{"formula": "amorphous In0.59Al0.33Si0.08O1.54", "xc": "r²SCAN+rVV10", "remark": "a learned potential made the glass", "κ_min (Cahill-Pohl, 300 K) [W/m-K]": 1.0, "high-T Cahill-Watson-Pohl minimum thermal conductivity [W/m-K]": 1.2, "v_L [km/s]": 5.56, "transverse acoustic velocity [km/s]": 2.86}